DFT results

HSE06+SOC gives mobile holes (h⁺) in YAuSn in P6₃mc a maximum PF/τ at 300 K of 0.66 ×10¹⁰ W/(m K² s), a maximum PF/τ at 600 K of 1.7 ×10¹⁰ W/(m K² s) and a maximum PF/τ at 900 K of 3.5 ×10¹⁰ W/(m K² s).
r²SCAN+SOC predicts that holes in Rb6Si2O7 in P21/c (remark: The holes are so heavy that they may hop rather than move in bands, which the calculation assumes) has a maximum PF/τ at 300 K of 5.4 ×10¹⁰ W/(m K² s).
r²SCAN+SOC gives electrons in the conduction band of zinc-blende ZnPo (remark: The undoped crystal's own electrons and holes change the coefficient by 10 μV/K or more up to 10¹⁸ per cm³ at 300 K, up to 10¹⁸ at 600 K and up to 10¹⁹ at 900 K, and the second set's often at heavier doping and lower temperature too. Those values hang on the gap, and on giving electrons and holes the same relaxation time. r2SCAN can close a real gap. HSE06 gives these bands no gap) a maximum PF/τ at 300 K of 0.76 ×10¹⁰ W/(m K² s), a maximum PF/τ at 600 K of 4.1 ×10¹⁰ W/(m K² s) and a maximum PF/τ at 900 K of 17 ×10¹⁰ W/(m K² s).
HSE06+SOC predicts that electrons in the conduction band of Ag₂BeSnSe₄ in I4̄ has a max. power factor/τ (Seebeck magnitude ≥ 100 μV/K, T = 300 K) of 1.5 ×10¹⁰ W/(m K² s), a max. power factor/τ (Seebeck magnitude ≥ 100 μV/K, T = 600 K) of 4.1 ×10¹⁰ W/(m K² s) and a max. power factor/τ (Seebeck magnitude ≥ 100 μV/K, T = 900 K) of 14 ×10¹⁰ W/(m K² s).
r²SCAN+SOC gives electrons in the conduction band of Ta₂W₂O₁₁ in R3̄m a max. power factor/τ (Seebeck magnitude ≥ 100 μV/K, T = 600 K) of 11 ×10¹⁰ W/(m K² s).
HSE06+SOC gives electrons in the conduction band of K₃PdH₅ in P4/mbm a max. power factor/τ (Seebeck magnitude ≥ 100 μV/K, T = 300 K) of 12 ×10¹⁰ W/(m K² s).
HSE06+SOC predicts that electrons in the conduction band of BaMg₂Se₃ in Immm has a maximum PF/τ at 300 K of 2.7 ×10¹⁰ W/(m K² s), a maximum PF/τ at 600 K of 7.4 ×10¹⁰ W/(m K² s) and a maximum PF/τ at 900 K of 13 ×10¹⁰ W/(m K² s).
r²SCAN+SOC gives mobile holes (h⁺) in Pd₂As in Cmc2₁ (remark: The undoped crystal's own electrons and holes change the coefficient by 10 μV/K or more up to 10²¹ per cm³ at 300 K, up to 10²¹ at 600 K and up to 10²¹ at 900 K, and the second set's often at heavier doping and lower temperature too. Those values, of which some even have their sign reversed, hang on the overlap, and on giving electrons and holes the same relaxation time. r2SCAN can close a real gap. HSE06 gives these bands no gap) a maximum PF/τ at 600 K of 0.097 ×10¹⁰ W/(m K² s) and a maximum PF/τ at 900 K of 0.70 ×10¹⁰ W/(m K² s).
r²SCAN+SOC gives electrons in the conduction band of B1 RbI a max. power factor/τ (Seebeck magnitude ≥ 100 μV/K, T = 900 K) of 12 ×10¹⁰ W/(m K² s).
r²SCAN+SOC predicts that holes in Cu4SnP10 in R3m (remark: The undoped crystal's own electrons and holes change the coefficient by 10 μV/K or more up to 10¹⁸ per cm³ at 600 K and up to 10¹⁹ at 900 K, and the second set's often at heavier doping and lower temperature too. Those values, of which some even have their sign reversed, hang on the gap, and on giving electrons and holes the same relaxation time. r2SCAN usually makes a gap too narrow. HSE06 gives these bands a gap of 1.04 eV) has a maximum PF/τ at 300 K of 28 ×10¹⁰ W/(m K² s), a maximum PF/τ at 600 K of 65 ×10¹⁰ W/(m K² s) and a maximum PF/τ at 900 K of 93 ×10¹⁰ W/(m K² s).
r²SCAN+SOC gives electrons in the conduction band of Na₃VO₃S in R3c (remark: The electrons are so heavy that they may hop rather than move in bands, which the calculation assumes) a maximum PF/τ at 300 K of 12 ×10¹⁰ W/(m K² s), a maximum PF/τ at 600 K of 12 ×10¹⁰ W/(m K² s) and a maximum PF/τ at 900 K of 10 ×10¹⁰ W/(m K² s).
HSE06+SOC predicts that holes in AgHgSbSe2 in P21/m has a maximum PF/τ at 300 K of 6.6 ×10¹⁰ W/(m K² s), a maximum PF/τ at 600 K of 24 ×10¹⁰ W/(m K² s) and a maximum PF/τ at 900 K of 44 ×10¹⁰ W/(m K² s).
HSE06+SOC gives electrons in the conduction band of orthorhombic YAlO₃ a maximum PF/τ at 300 K of 9.1 ×10¹⁰ W/(m K² s), a maximum PF/τ at 600 K of 22 ×10¹⁰ W/(m K² s) and a maximum PF/τ at 900 K of 36 ×10¹⁰ W/(m K² s).
r²SCAN+SOC gives mobile holes (h⁺) in HoP₅ in P2₁/m (remark: The undoped crystal's own electrons and holes change the coefficient by 10 μV/K or more up to 10¹⁹ per cm³ at 600 K and up to 10²⁰ at 900 K, and the second set's often at heavier doping and lower temperature too. Those values, of which some even have their sign reversed, hang on the gap, and on giving electrons and holes the same relaxation time. r2SCAN usually makes a gap too narrow. In the DFT code and without spin-orbit coupling, HSE06 gives these bands a gap of 0.67 eV) a maximum PF/τ at 300 K of 5.3 ×10¹⁰ W/(m K² s), a maximum PF/τ at 600 K of 16 ×10¹⁰ W/(m K² s) and a maximum PF/τ at 900 K of 27 ×10¹⁰ W/(m K² s).
HSE06+SOC gives electrons in CuNbN2 in R-3m a maximum PF/τ at 300 K of 13 ×10¹⁰ W/(m K² s), a maximum PF/τ at 600 K of 45 ×10¹⁰ W/(m K² s) and a maximum PF/τ at 900 K of 88 ×10¹⁰ W/(m K² s).
r²SCAN+SOC gives mobile holes (h⁺) in AgInGeSe₄ in I4̄ a max. power factor/τ (Seebeck magnitude ≥ 100 μV/K, T = 300 K) of 18 ×10¹⁰ W/(m K² s).